Calculated properties

F-43m SiGe(110) on I-42d CuAlSe2(110); r²SCAN+rVV10; work of separation 1.74 J/m²; shortest distance across 2.31 Å
rhombohedral BiFeO₃ (112̄0)/cubic K₂Se (110) interface; r²SCAN+rVV10; work of separation 1.17 J/m²; shortest distance across 2.68 Å; interface dipole 1.33 eV
rhombohedral NaLuS₂ (0001)/trigonal MgBr₂ (0001) interface; r²SCAN+rVV10; work of separation 0.248 J/m²; shortest distance across 3.17 Å; interface dipole -0.228 eV
tetragonal TmOI (001)/α-SrTa₂O₆ (001) interface; r²SCAN+rVV10; work of separation 0.318 J/m²; shortest distance across 3.07 Å; interface dipole -0.190 eV